DFT results

Task: estimate the GFN1-xTB (tight binding) result for Cu3BrI2 (Cc, monoclinic).
Answer: unit cell volume (24 atoms) 671.8 Å³

Task: estimate the PBE result for IrIn6Si2O8 (Fm-3m).
Answer: unit cell volume 1041 Å³ and number of formula units Z 4

Q: What does vdW-DF2 give for ordered CdSn0.5Ge0.5Br4 (P-1, triclinic)?
A: The unit cell volume (12 atoms) is 405.5 Å³ and the volume per atom is 33.79 Å³.

Q: What does EAM (force field) give for hcp Re?
A: The unit cell volume (2 atoms) is 29.42 Å³ and the volume per atom is 14.71 Å³.